First-principles data

Task: estimate the DFT-HSE06 result for the strontium zirconium platinum antimonide Sr$_2$ZrPt$_3$Sb$_4$ (space group P$\bar{4}$m2).
Answer: unit cell volume (Z = 1) 241.8 Å³ and volume per atom 24.18 Å³

Q: What does DFT-r2SCAN give for La3AgN3 (space group P4/mmm)?
A: The unit cell volume is 130.1 Å³ and the number of atoms in the cell is 7.

Q: What does DFT-PBE give for sulvanite-type Cu$_3$NbSe$_4$?
A: The unit cell volume is 187.3 Å³, the number of atoms in the cell is 8 and the volume per atom is 23.41 Å³.

Task: estimate the GFN1-xTB (tight binding) result for B$_7$N$_4$P$_3$ (space group I$\bar{4}$m2).
Answer: unit cell volume (Z = 2) 231.8 Å³